{"formula": "CaPt₄Ge₁₂ (calcium platinum germanide)", "sg": "No. 204", "xc": "PBEsol, quasi-harmonic to first order, at constant pressure, with the electrons' part, if any", "molar heat capacity C_p at 300 K using the PBEsol functional [J/(mol K)]": 416}
{"formula": "Pa-Pt-In compound PaPtIn", "sg": "No. 216", "xc": "PBEsol, quasi-harmonic to first order, at constant pressure, with the electrons' part, if any", "molar heat capacity C_p at 300 K using the PBEsol functional [J/(mol K)]": 76.2}
{"formula": "Cu₂S (copper sulfide)", "sg": "No. 96", "xc": "PBEsol, quasi-harmonic to first order, at constant pressure, with the electrons' part, if any", "molar heat capacity C_p at 300 K using the PBEsol functional [J/(mol K)]": 71.7, "expt.": "Cu2S (α): heat capacity 76.1 J/(mol K) (298 K)"}
{"formula": "HfAl₄C₄ (hafnium aluminum carbide)", "sg": "No. 164", "xc": "PBEsol, quasi-harmonic to first order, at constant pressure, with the electrons' part, if any", "molar heat capacity C_p at 300 K using the PBEsol functional [J/(mol K)]": 157.5}
{"formula": "Ba2SrWO6", "sg": "C2/m", "xc": "PBEsol, quasi-harmonic to first order, at constant pressure, with the electrons' part, if any", "molar heat capacity C_p at 300 K using the PBEsol functional [J/(mol K)]": 210}
{"formula": "C40 VSi₂", "xc": "PBEsol, quasi-harmonic to first order, at constant pressure, with the electrons' part, if any", "molar heat capacity C_p at 300 K using the PBEsol functional [J/(mol K)]": 64.2, "expt.": "heat capacity 15.379 cal/(mol K) (298 K)"}
{"formula": "PaIr₂P₂ (protactinium iridium phosphide)", "sg": "No. 164", "xc": "PBEsol, quasi-harmonic to first order, at constant pressure, with the electrons' part, if any", "molar heat capacity C_p at 300 K using the PBEsol functional [J/(mol K)]": 115.5}
{"formula": "NaCl-type ScBi", "xc": "PBEsol, quasi-harmonic to first order, at constant pressure", "molar heat capacity C_p at 300 K using the PBEsol functional [J/(mol K)]": 49.0}
{"formula": "NbGa3", "sg": "I4/mmm", "xc": "PBEsol, quasi-harmonic to first order, at constant pressure, with the electrons' part, if any", "molar heat capacity C_p at 300 K using the PBEsol functional [J/(mol K)]": 96.4}
{"formula": "RuC (ruthenium carbide)", "sg": "No. 216", "xc": "PBEsol, quasi-harmonic to first order, at constant pressure", "molar heat capacity C_p at 300 K using the PBEsol functional [J/(mol K)]": 36.4}
{"formula": "La₃VSb₅ (lanthanum vanadium antimonide)", "sg": "No. 193", "xc": "PBEsol, quasi-harmonic to first order, at constant pressure, with the electrons' part, if any", "molar heat capacity C_p at 300 K using the PBEsol functional [J/(mol K)]": 227.7}
{"formula": "Th₃SiC", "sg": "No. 63", "xc": "PBEsol, quasi-harmonic to first order, at constant pressure", "molar heat capacity C_p at 300 K using the PBEsol functional [J/(mol K)]": 119.5}
{"formula": "Al₉Si (aluminum silicide)", "sg": "No. 83", "xc": "PBEsol, quasi-harmonic to first order, at constant pressure, with the electrons' part, if any", "molar heat capacity C_p at 300 K using the PBEsol functional [J/(mol K)]": 244}
{"formula": "PrNi2As2", "sg": "P4/nmm", "xc": "PBEsol, quasi-harmonic to first order, at constant pressure, with the electrons' part, if any", "molar heat capacity C_p at 300 K using the PBEsol functional [J/(mol K)]": 122.0}
{"formula": "ZrAl₄C₄ (zirconium aluminum carbide)", "sg": "No. 164", "xc": "PBEsol, quasi-harmonic to first order, at constant pressure", "molar heat capacity C_p at 300 K using the PBEsol functional [J/(mol K)]": 158.4}
{"formula": "Sc2Mo3GaSi3", "sg": "P-1", "xc": "PBEsol, quasi-harmonic to first order, at constant pressure, with the electrons' part, if any", "molar heat capacity C_p at 300 K using the PBEsol functional [J/(mol K)]": 201.6}
{"formula": "C40 TiSi2", "sg": "P6222", "xc": "PBEsol, quasi-harmonic to first order, at constant pressure", "molar heat capacity C_p at 300 K using the PBEsol functional [J/(mol K)]": 66.3, "expt.": "TiSi2 (Fddd): heat capacity 65.5 J/(mol K) (298.15 K)"}
{"formula": "K2CuP", "sg": "Cmcm", "xc": "PBEsol, quasi-harmonic to first order, at constant pressure, with the electrons' part, if any", "molar heat capacity C_p at 300 K using the PBEsol functional [J/(mol K)]": 98.4}
{"formula": "CsCl-type MgTl", "xc": "PBEsol, quasi-harmonic to first order, at constant pressure", "molar heat capacity C_p at 300 K using the PBEsol functional [J/(mol K)]": 52.0}
{"formula": "ZnAl₃Sb₄ (zinc aluminum antimonide)", "sg": "No. 215", "xc": "PBEsol, quasi-harmonic to first order, at constant pressure", "molar heat capacity C_p at 300 K using the PBEsol functional [J/(mol K)]": 188.8}
{"formula": "Er-Ga compound ErGa₄", "sg": "No. 74", "xc": "PBEsol, quasi-harmonic to first order, at constant pressure, with the electrons' part, if any", "molar heat capacity C_p at 300 K using the PBEsol functional [J/(mol K)]": 125.5}
{"formula": "YbAgAs (ytterbium silver arsenide)", "sg": "No. 189", "xc": "PBEsol, quasi-harmonic to first order, at constant pressure", "molar heat capacity C_p at 300 K using the PBEsol functional [J/(mol K)]": 75.9}
{"formula": "Zr₃AlN (zirconium aluminum nitride)", "sg": "No. 63", "xc": "PBEsol, quasi-harmonic to first order, at constant pressure, with the electrons' part, if any", "molar heat capacity C_p at 300 K using the PBEsol functional [J/(mol K)]": 111.0}
{"formula": "CsGaH₄ (cesium gallium hydride)", "sg": "No. 62", "xc": "PBEsol, quasi-harmonic to first order, at constant pressure, with the electrons' part, if any", "molar heat capacity C_p at 300 K using the PBEsol functional [J/(mol K)]": 95.4}